Calculated properties

- calcium thiocyanate (#15): r2SCAN meta-GGA mean on-site interatomic force constant (IFC) for Ca 72 N/m, mean on-site interatomic force constant (IFC) for C 754 N/m, mean on-site interatomic force constant (IFC) for N 580 N/m, mean on-site interatomic force constant (IFC) for S 234 N/m
- V2GaB (#160): WC calculated band gap 0.00 eV